First-principles data

With r2SCAN+U, we obtain for Fe2SiO4 in R-3 (at 600 K) an isochoric heat capacity of 3.74 MJ/(m³ K).